- monoclinic In3SbS2Se4 (space group No. 8): PET-MAD-S 1.6+D3(BJ) (machine-learned potential) unit cell volume (20 atoms) 506.1 Å³
- orthorhombic Al2Co (space group No. 70): PET-OMat-S (machine-learned potential) conventional cell volume 671.2 Å³, number of atoms in the cell 48
- tetragonal FeLiBr4 (space group No. 82): HISS unit cell volume (12 atoms) 410.2 Å³
- monoclinic CdHgO2 (space group No. 14): r²SCAN+rVV10 volume of the unit cell (8 atoms) 115.0 Å³
- hexagonal ScLaO3 (space group No. 187): vdW-DF-C09 unit-cell volume (5 atoms) 92.30 Å³
- tetragonal Au4La (space group No. 139): optB86b-vdW conventional cell volume (10 atoms) 215.1 Å³
- monoclinic RbGeBrI2 (space group No. 8): DFT (PBE) cell volume (Z = 2) 453.7 Å³
- trigonal AsI3 (space group No. 162): PBE+D3(BJ) volume of the unit cell (Z = 2) 293.0 Å³